First-principles data

orthorhombic Y₃AmV₄O₁₆ in C222, #21; r2SCAN shifted to the HSE06 gap; onset of direct absorption at 1 per μm 2.94 eV; calculated onset above band gap 0.03 eV; onset of direct absorption at 10 per μm 4.91 eV; direct absorption at 589 nm 0.00 per μm; efficiency of an ideal solar cell 0.5 μm thick by direct absorption 1.6 %
NaTlZn2F6 in P4/mmm; r2SCAN shifted to the HSE06 gap; onset of direct absorption at 1 per μm 5.56 eV; calculated onset above band gap 0.33 eV; onset of direct absorption at 10 per μm 5.63 eV; direct absorption at 589 nm 0.00 per μm; efficiency of an ideal solar cell 0.5 μm thick by direct absorption 0.0 %
C4H8CdF4MoN2O4 in P3221; r2SCAN+rVV10 shifted to the HSE06 gap; onset of direct absorption at 1 per μm 4.70 eV; calculated onset above band gap 0.26 eV; onset of direct absorption at 10 per μm 5.38 eV; direct absorption at 589 nm 0.00 per μm; efficiency of an ideal solar cell 0.5 μm thick by direct absorption 0.0 %